1. ScY6Li (P-6m2): PET-MAD-S 1.6 (machine-learned potential) conventional cell volume 244.2 Å³, number of atoms in the cell 8, volume per atom 30.52 Å³
2. Be4TeSe3 (R3m): vdW-DF-cx unit cell volume (hexagonal axes) 443.3 Å³, number of formula units Z 3, volume per atom 18.47 Å³
3. ordered Si0.5Sn0.5 (P63mc): LDA+SOC unit cell volume 320.3 Å³, number of atoms in the cell 12, volume per atom 26.70 Å³
4. NaGaTeSe (I212121): r2SCAN+rVV10 volume of the conventional unit cell 462.2 Å³, number of atoms in the cell 16
5. V2Ru3Ge2 (R3m): r2SCAN unit cell volume (hexagonal axes) 304.4 Å³, number of atoms in the cell 21, volume per atom 14.49 Å³
6. TaCoRh (C2/m): PBEsol unit cell volume 163.0 Å³, number of atoms in the cell 12
7. Rb2CuAuI6 (I4/mmm): vdW-DF-C09 cell volume (20 atoms) 735.8 Å³
8. Ti3Ir2Ga3 (P-62m): PET-OMAD-S (machine-learned potential) volume of the conventional unit cell (Z = 1) 123.3 Å³
9. ZrTi3O8 (Cmmm): PBE cell volume (24 atoms) 269.9 Å³
10. ordered Cs0.9375Na0.0625CaIBr2 (Fmm2): r2SCAN0 unit cell volume 12570 Å³, number of atoms in the cell 320
11. LiPt2Ga (I4/mmm): r2SCAN cell volume (8 atoms) 108.7 Å³
12. Al8Sb3As3Bi2 (Fmm2): PBE unit cell volume 1807 Å³, number of formula units Z 4
13. NaLiMgTe2 (P3m1): r2SCAN+rVV10 unit cell volume 138.3 Å³, number of formula units Z 1, volume per atom 27.66 Å³
14. Ca4Zn3Cd (Fmmm): r2SCAN unit cell volume 809.3 Å³, number of formula units Z 4, volume per atom 25.29 Å³
15. EuAuAl6 (P4/mmm): r2SCAN conventional cell volume 159.0 Å³, number of formula units Z 1
16. Nb2RuPd6 (C2/m): r2SCAN cell volume (Z = 2) 274.0 Å³
17. MgCd2O3 (P3m1): LDA+U unit cell volume 86.43 Å³, number of atoms in the cell 6
18. LuYTa2O8 (P2): HSE06 unit cell volume (Z = 1) 145.8 Å³
19. Ru3Rh (P-6m2): PBEsol volume of the unit cell (4 atoms) 53.48 Å³, volume per atom 13.37 Å³
20. trigonal Te (P3121): PBE+D3 unit cell volume (3 atoms) 101.5 Å³, volume per atom 33.84 Å³
21. NaInSe2 (P-3m1): r2SCAN unit cell volume (Z = 1) 96.67 Å³, volume per atom 24.17 Å³
22. Ra3SrTe4 (Cmmm): r2SCAN+rVV10 cell volume (16 atoms) 711.5 Å³
23. LiNbO3-type TiMnO3: r2SCAN (remark: not the ground state) volume of the unit cell (hexagonal axes, 30 atoms) 321.4 Å³, volume per atom 10.71 Å³
24. GaAlAs2 (Cm): r2SCAN+D3(BJ) cell volume 540.1 Å³, number of atoms in the cell 24
25. ordered ZnSe0.5Te0.5 (P3m1): r2SCAN+SOC conventional cell volume 307.7 Å³, number of atoms in the cell 12
26. RbAuC2 (P4/mmm): PBEsol unit cell volume (Z = 1) 102.9 Å³, volume per atom 25.72 Å³
27. Na3Ba3AsSb2 (P-62m): r2SCAN unit cell volume (9 atoms) 305.8 Å³
28. BeB2O4 (R-3): HSE06 unit-cell volume (hexagonal axes, 126 atoms) 888.3 Å³, volume per atom 7.050 Å³
29. ScAu2Zn (Fm-3m): PET-OMAD-S (machine-learned potential) unit cell volume 270.6 Å³, number of atoms in the cell 16
30. Na3NdBr6 (R3): r2SCAN+rVV10 cell volume V (hexagonal axes, Z = 3) 928.2 Å³
31. MgZrCo2 (Fm-3m): EAM (force field) volume of the unit cell 256.6 Å³, number of formula units Z 4
32. CsLiSO (P3m1): SevenNet-0 (machine-learned potential) unit cell volume (8 atoms) 213.4 Å³